Ag6W3O8(TeO3)4 in C2/c, F on the O site, frac. coords [0.08, 0.12, 0.95], Wyckoff symbol 8f by r2SCAN with HSE06 band edges -> zero-phonon line for hole capture in charge state -1 2.30 eV, Franck-Condon shift d_FC for capture of a hole by a center of charge -1 0.81 eV, mean phonon energy of the q → q + 1 hole-capture transition with q = -1 41 meV, classical barrier ΔE_b for non-radiative hole capture in the -1 charge state 0.68 eV, luminescence band maximum for radiative capture of a hole by the defect with charge -1 1.49 eV, FWHM at 300 K of the luminescence from hole capture by a centre of charge -1 0.53 eV